Formula; Symmetry; Method; dNN(Fe–Fe) [Å]; Minimum Fe–Ge interatomic distance [Å]
monoclinic Fe5Ge2; C2/m; r2SCAN; 2.48; 2.52